First-principles data

* MgSnN2 (space group P3m1): PET-OMAD-S (machine-learned potential) S at 298.15 K 73.40 J/(mol K)